compound  space group  method  vibrational contribution to the entropy at 50 K [J/(mol K)]  vibrational contribution to the entropy at 100 K [J/(mol K)]  vibrational contribution to the entropy at 200 K [J/(mol K)]  vibrational contribution to the entropy at 298 K [J/(mol K)]  vibrational contribution to the entropy at 600 K [J/(mol K)]  vibrational contribution to the entropy at 1000 K [J/(mol K)]
Ca3MgMnO6  R-3c  r²SCAN+U  4  34  118  195  362  496